[r2SCAN+rVV10 with HSE06 band edges] WSSe/CdPSe3 vdW heterojunction (remark: this method failed a lab check: barrier for holes): valence band offset (CdPSe3 relative to WSSe) = -0.994 eV
[r2SCAN+rVV10 with HSE06 band edges] Mo0.25W0.75Te2/ZrSe2 vdW heterojunction (remark: unreliable, as it has next to no gap; this method failed a lab check: barrier for holes): valence band offset (ZrSe2 relative to Mo0.25W0.75Te2) = -1.01 eV
[r2SCAN+rVV10 with HSE06 band edges] MoSe2 on HfS2 (remark: this method failed a lab check: barrier for holes): valence band offset (HfS2 relative to MoSe2) = -1.23 eV
[r2SCAN+rVV10 with HSE06 band edges] GaSe/Mo0.5W0.5Se2 vdW heterojunction (remark: this method failed a lab check: barrier for holes): valence band offset (Mo0.5W0.5Se2 relative to GaSe) = 0.910 eV
[r2SCAN+rVV10 with HSE06 band edges] GaSe on PbFI (remark: this method failed a lab check: barrier for holes): valence band offset (PbFI relative to GaSe) = -0.656 eV
[r2SCAN+rVV10 with HSE06 band edges] SnSe2 on Sb2Te2Se (remark: unreliable, as it has next to no gap; this method failed a lab check: barrier for holes): valence band offset (Sb2Te2Se relative to SnSe2) = 1.149 eV